Calculations on B2 Rh5 Sb1 Sc2 [P4/mbm, no. 127] with DFT-r2SCAN yield a volume of the unit cell of 277.2 Å³, a number of formula units Z of 2 and a volume per atom of 13.86 Å³. Calculations on Ba4 Pd4 Se1 Te3 [Imm2, no. 44] with DFT-HSE06 yield a volume of the unit cell of 681.1 Å³ and a number of formula units Z of 2. With DFT (LDA), we obtain for Ga1 Ta1 [P4/mmm, no. 123] a volume of the unit cell of 31.43 Å³ and a number of atoms in the cell of 2. With DFT (LDA), we obtain for Hf1 O6 Sn2 Ti1 [Fm-3m, no. 225] a volume of the unit cell of 498.7 Å³ and a number of atoms in the cell of 40. Calculations on Ag3 Ba1 Si1 [R3m, no. 160] with r²SCAN+SOC yield a volume of the unit cell (hexagonal axes) of 357.6 Å³ and a number of atoms in the cell of 15. Calculations on CaCu2O4 [I41/amd] with r²SCAN+U yield a volume of the unit cell of 362.9 Å³ and a number of formula units Z of 4. With HSEsol, we obtain for Hg1 Na4 S3 [Amm2, no. 38] a volume of the unit cell (Z = 4) of 847.0 Å³. With DFT-r2SCAN, we obtain for As4 Pd4 Sr3 [Pmmm, no. 47] a volume of the unit cell (Z = 1) of 238.3 Å³ and a volume per atom of 21.66 Å³. Calculations on C17H18N2O2 [P-1] with r²SCAN+rVV10 yield a volume of the unit cell (78 atoms) of 690.3 Å³. With PET-MAD-S 1.6 (machine-learned potential), we obtain for Ge1 Hf2 Si2 Ti1 Zr3 [Amm2, no. 38] a volume of the unit cell (Z = 2) of 342.7 Å³. Calculations on Pb1 Sb1 Tl1 [P-6m2, no. 187] with DFT (LDA) yield a volume of the unit cell (Z = 1) of 84.15 Å³. With r²SCAN+D3(BJ), we obtain for NbW3Se8 [Pm] a volume of the unit cell (12 atoms) of 252.5 Å³.